compound  symmetry  system  theory  remark  result
ScAlN2  P-4m2  at 4.5 GPa  PBEsol  -  volume change -2.495 %
Heusler SnPd₂Sc  Fm3̄m, No. 225  -  PET-OMat-S (machine-learned potential)  -  ΔEf -0.9 eV per atom
ordered Mg₀.₄Zn₀.₆Se₀.₂S₀.₈  I4̄m2, No. 119  Zn-site Li (Li_Zn), 4e site (0, 0, 0.41)  r2SCAN with HSE06 band edges  -  number of singly occupied orbitals in the +1 charge state 0.00; number of singly occupied orbitals in the 0 charge state 1; number of singly occupied orbitals in the -1 charge state 0.00
CsKAgSb  Ama2  -  r2SCAN  -  electron band mass 0.69 m0
CdSb₄Se₄  P3̄m1, No. 164  -  r2SCAN+rVV10  -  ΔEf -0.3 eV per atom
NbFr₂OF₅  I4mm, No. 107  -4.5% [100] uniaxial strain, lateral dimensions fixed  DD-r2SCANH  -  calculated lowest direct band-gap energy E_dir 9.000 eV
TiNpCaO₆  P3̄1c, No. 163  -  HSE06  -  calculated smallest direct gap 3.75 eV
Ca2As3  P2/c  -  r2SCAN  -  compression modulus 46 GPa
cesium cadmium nitrite  R3, No. 146  mobile holes (h⁺)  HSE06 + SOC  -  thermopower S with 1e+18 carriers/cm³ at 300 K 712 uV/K; thermopower S with 1e+19 carriers/cm³ at 300 K 514 uV/K; thermopower S with 1e+20 carriers/cm³ at 300 K 316 uV/K; thermopower S with 1e+21 carriers/cm³ at 300 K 119 uV/K
Na2LiMnAs2  Ibam  -  r2SCAN  -  plasma frequency 1.85 eV; Fermi-surface rms average of vF 3.48 ×10⁵ m/s; electrical resistivity times electron MFP 54.6 ×10⁻¹⁶ Ω m²; lowest Drude plasma frequency 1.47 eV; largest principal plasma frequency 2.13 eV; best-axis ρλ 42.2 ×10⁻¹⁶ Ω m²
PbMgSSe  P2/m, No. 10  neutral Mg antisite on the Pb site (Mg_Pb) (next to 2 S and 4 Se), 32-atom supercell, referenced to the pure elements  r2SCAN  -  energy of formation -1.6 eV
β′-arsenic telluride  P2₁/m, No. 11  negative charge carriers (e⁻)  r2SCAN + SOC  The undoped crystal's own electrons and holes change the coefficient by 10 μV/K or more up to 10¹⁹ per cm³ at 600 K and up to 10²⁰ at 900 K, and the second set's often at heavier doping and lower temperature too. Those values hang on the gap, and on giving electrons and holes the same relaxation time. r2SCAN usually makes a gap too narrow. In the DFT code and without spin-orbit coupling, HSE06 gives these bands a gap of 0.62 eV  thermopower S with 1e+18 carriers/cm³ at 600 K -105 uV/K; thermopower S with 1e+19 carriers/cm³ at 600 K -298 uV/K; thermopower S with 1e+20 carriers/cm³ at 600 K -184 uV/K; thermopower S with 1e+21 carriers/cm³ at 600 K -71 uV/K